1. (01-15) rhombohedral As10 O12 S12 surface (space group R-3m): r2SCAN+rVV10 surface energy σ 0.12 J/m^2
2. (010) monoclinic Ge2 Pt5 surface (space group C2/c): DFT (PBEsol) surface energy σ 1.42 J/m^2
3. (010) orthorhombic Co1 Ge2 Ni1 surface (space group Pmn2₁), film thickness 15.9 Å: AM05 (remark: doubtful: it includes the strain energy of another functional's geometry) surface energy σ 2.48 J/m^2
4. WCr3 (space group Fm-3m), (110) surface, 6.2 Å film: DFT (r2SCAN) (remark: doubtful) surface energy σ 2.63 J/m^2
5. (NO)(BF4) (space group P212121), (102) surface: r2SCAN+D3 surface energy σ 0.29 J/m^2
6. (331) cubic Bi2 C1 Mg6 surface (space group Fm-3m): DFT (r2SCAN) surface energy σ 0.72 J/m^2
7. ScNb3O6 (space group P6322), (0001) surface: DFT (r2SCAN) surface energy σ 1.75 J/m^2
8. SnSiTe3 (space group P-31m), (0001) surface: DFT (r2SCAN) surface energy σ 0.05 J/m^2
9. (110) monoclinic Ga1 La1 O5 Ti1 surface (space group C2/c), outermost layer O, subsurface LaGaO: DFT (r2SCAN) surface energy σ 1.16 J/m^2
10. (10-11) rhombohedral Ag2 O3 Pd1 surface (space group R32): DFT (r2SCAN) (remark: may be polar) surface energy σ 0.83 J/m^2
11. (001) monoclinic Ba1 Mo1 O4 surface (space group P2₁/m), film thickness 14.9 Å: DFT (r2SCAN) surface energy σ 0.32 J/m^2
12. (010) orthorhombic C1 K1 N1 S1 surface (space group Pbcm), film thickness 16.4 Å: DFT (r2SCAN) surface energy σ 0.21 J/m^2